First-principles data

scandium tin selenide (Sc₆SnSe₅) (space group C2/m), substitutional In on the Sc site (site 1 of 2), 1-in-24 replacement / GGA-PBEsol / N(E) within ~0.4 eV of E_F: 0.492 states/eV per atom
potassium molybdenum arsenide (K₂Mo₃As₃) (space group P6̄m2), substitutional Ta on the Mo site (site 2 of 2), 1-in-12 replacement / r²SCAN / N(E) within ~0.4 eV of E_F: 0.450 states/eV per atom
VZr₂Se₂S₄ (space group C2/m) / r²SCAN / N(E) within ~0.4 eV of E_F: 0.322 states/eV per atom / DOS spin polarization near E_F: 74.60 % / maximum atom-resolved spin moment: 1.171 μB
Mg3NiSc4 (space group Im-3m) / r²SCAN / N(E) within ~0.4 eV of E_F: 0.816 states/eV per atom
Sr2AgHgBi2 (space group P3m1), 1 + 1 superlattice / HSE / N(E) within ~0.4 eV of E_F: 0.331 states/eV per atom / maximum phonon frequency at Γ (simulation cell): 123.6 cm⁻¹
Si₂CGe (space group Pm), neutral Si vacancy defect (site 3 of 8), cell size N_atoms = 32 / AM05 / N(E) within ~0.4 eV of E_F: 0.194 states/eV per atom
SnPb₃Ge₂Si₂ (space group C2) / HSE / N(E) within ~0.4 eV of E_F: 0.094 states/eV per atom
Au-Cu-Zn compound Au₂CuZn₄ (space group R3̄m), neutral Zn vacancy defect (13-fold site), cell size N_atoms = 28 / HISS / N(E) within ~0.4 eV of E_F: 0.221 states/eV per atom
osmium indium oxide (OsInO₄) (space group P2₁/c) / SCAN / N(E) within ~0.4 eV of E_F: 0.275 states/eV per atom / DOS spin polarization near E_F: 5.22 % / maximum atom-resolved spin moment: 1.764 μB
Nb-Fe-Pd compound NbFePd₁₄ (space group P4/mmm), neutral antisite Fe on the Pd sublattice (site 4 of 5), cell size N_atoms = 32 / r²SCAN / N(E) within ~0.4 eV of E_F: 0.821 states/eV per atom / DOS spin polarization near E_F: -15.17 % / total spin moment m_s of the cell: 12.5 μB / maximum atom-resolved spin moment: 3.571 μB
hafnium titanium vanadium nitride (HfTi₂VN₄) (space group Cm) / HSE / N(E) within ~0.4 eV of E_F: 0.280 states/eV per atom / maximum atom-resolved spin moment: 1.630 μB
SrLaCu2Sb2 (space group P-3m1), Ca substituting for La, 1 in 4 / HSE12 / N(E) within ~0.4 eV of E_F: 0.281 states/eV per atom
CuAg2Ni3O6 (space group C2/m) / EV93 / N(E) within ~0.4 eV of E_F: 0.387 states/eV per atom / DOS spin polarization near E_F: 85.19 % / maximum atom-resolved spin moment: 0.836 μB
Ge4S5Se3 (space group Pm), on the lattice of Pt4S5Se3 / vdW-DF-C09 / N(E) within ~0.4 eV of E_F: 0.222 states/eV per atom
rock-salt TaC (space group Fm-3m) / r2SCAN+D3(BJ)-ATM / N(E) within ~0.4 eV of E_F: 0.304 states/eV per atom
MoReS₂Te₂ (space group Cm), under +1.2% shear between [001] and [010] / HSE03 / N(E) within ~0.4 eV of E_F: 0.180 states/eV per atom